Computed values

We ran r²SCAN on Ag2Si2O5 (Pbcn, #60) and found that its density ρ is 4.63 g/cc.
When Hf2Ir5InB2 (P4/mbm, #127) is calculated with r²SCAN, the density ρ is 16.96 g/cc, the energy above the convex hull of competing phases is 86 meV atom⁻¹, the crystal binding energy relative to isolated atoms is 7.06 eV per atom and the density of states at the Fermi level is 0.24 per eV per atom.